At the hybrid DFT (HSE06) level, CsCl-type YMg shows a unit cell volume (2 atoms) of 55.61 Å³ and a volume per atom of 27.80 Å³.
According to DFT (r2SCAN), OsIr7Al8 (Pm-3m) has a unit cell volume (Z = 1) of 214.1 Å³.